Calculated properties

pyrochlore Ru2Y2O7 ((001) plane strained biaxially by -3%, remaining dimensions unchanged) was studied in PBEsol+DMFT, where its highest long-lived on-site d-electron moment in the paramagnetic (PM) phase equals 1.593 μ_B, its maximum instantaneous local moment of a d shell equals 2.031 μ_B and its QP mass enhancement equals 4.288. FeTaZr (space group Amm2, orthorhombic) was studied in DFT (r2SCAN), where its resistivity × MFP, worst axis equals 98.2 ×10⁻¹⁶ Ω m². Ta4ZrN6 (space group P6322, hexagonal) was studied in r2SCAN, with independent particles, where its extinction coefficient k of the film at 248 nm equals 1.55 and its Re(ñ) of the film at 248 nm equals 2.77. Within PET-OMat-S (machine-learned potential), BaCsBr3 (space group Pnma, orthorhombic) (remark: without LO-TO splitting) is found to have a highest Γ-point phonon frequency of 141 cm^-1. Within DFT (r2SCAN), AlGa2SrGe (space group Imm2, orthorhombic) is found to have a real permittivity ε′ at 633 nm of 2.3 and an imaginary relative permittivity (2nk) at 633 nm of 29. Zr2Se2S (space group C2/c, monoclinic) was studied in DFT (r2SCAN), where its L* (CIELAB colour) equals 60, its redness (a*) equals 5, its color parameter b* equals -3 and its chroma C* equals 6. ULa2S5 (space group Pnma, orthorhombic) was studied in DFT (r2SCAN), where its S 3p PDOS per atom integrated over occupied states equals 4.5 and its VBM-referenced center of mass of the occupied S 3p partial DOS equals -3.04 eV. Within DFT (r2SCAN), AgMgLaGe2 (space group I-4m2, tetragonal) is found to have a La 5d PDOS per atom integrated over occupied states of 2.2, a La 5d-band center vs. EF (occupied states) of -2.65 eV, a La 4f PDOS per atom integrated over occupied states of 0.2, a La 4f-band center vs. EF (occupied states) of -1.66 eV, an Ag 4d PDOS per atom integrated over occupied states of 9.8 and an Ag 4d-band center vs. EF (occupied states) of -5.57 eV.